Formula & Space group & Method & Remark & Result \\
\hline
C17H12N2O & P-1 & r2SCAN+rVV10 & - & average QTAIM charge of C 0.16 e; average QTAIM charge of H 0.07 e; average QTAIM charge of O -1.14 e; average QTAIM charge of N -1.26 e \\
HfZn$_2$ on top of Si(110) & - & r2SCAN with HSE06 band edges & this method failed its lab check & barrier height Φ$_{Bn}$ 0.34 eV; barrier height Φ$_{Bp}$ 0.78 eV \\